We ran MACE-MPA-0 (machine-learned potential) on NbIrCoCu in F-43m and found that its volume of the conventional unit cell is 223.7 Å³ and its number of atoms in the cell is 16.

We ran r²SCAN+rVV10 on TaSi2 in I4/mmm and found that its volume of the conventional unit cell is 86.82 Å³ and its number of formula units Z is 2.

We ran TM on MnFe in R-3m, #166 (remark: doubtful) and found that its volume of the conventional unit cell (hexagonal axes, 6 atoms) is 62.70 Å³ and its volume per atom is 10.45 Å³.

When CdHg₅Te₆ in P31m, #157 is calculated with PBEsol, the volume of the conventional unit cell is 414.9 Å³ and the number of formula units Z is 1.

When As₂S₂Se in Pnnm, #58 is calculated with PBEsol, the volume of the conventional unit cell is 218.9 Å³ and the number of atoms in the cell is 10.

We ran r2SCAN on rock-salt HfN in Fm-3m and found that its volume of the conventional unit cell (8 atoms) is 92.67 Å³.

We ran r2SCAN on Fe₃PtNi₂ in P3m1, #156 and found that its volume of the conventional unit cell is 74.07 Å³ and its number of atoms in the cell is 6.

We ran r2SCAN on Ba₃SrSn₃Si in Amm2, #38 and found that its volume of the conventional unit cell (16 atoms) is 589.3 Å³ and its volume per atom is 36.83 Å³.

When SrHfMn₂Ga₁₀ in Pmmm, #47 is calculated with MACE-MPA-0 (machine-learned potential), the volume of the conventional unit cell (14 atoms) is 255.5 Å³.

When WPt₄Pd in Pmmm, #47 is calculated with PBEsol, the volume of the conventional unit cell (6 atoms) is 89.68 Å³.

When D022 TiAl₃ is calculated with rev-vdW-DF2, the volume of the conventional unit cell is 126.9 Å³, the number of formula units Z is 2 and the volume per atom is 15.86 Å³.

We ran PBE on WMo₂ in Fmmm, #69 and found that its volume of the conventional unit cell (12 atoms) is 191.1 Å³ and its volume per atom is 15.93 Å³.

We ran HSE06 on MgCdHg₂Te₄ in P3m1, #156 and found that its volume of the conventional unit cell is 559.7 Å³, its number of formula units Z is 2 and its volume per atom is 34.98 Å³.

When tetragonal SiS₂ in I-42d, #122 is calculated with LDA, the volume of the conventional unit cell (12 atoms) is 249.2 Å³ and the volume per atom is 20.77 Å³.

When HfZr2Al in Fm-3m is calculated with PET-OMat-S (machine-learned potential), the volume of the conventional unit cell (Z = 4) is 335.5 Å³.

We ran PBEsol on Ga₅N₄As in Imm2, #44 and found that its volume of the conventional unit cell (Z = 2) is 262.1 Å³.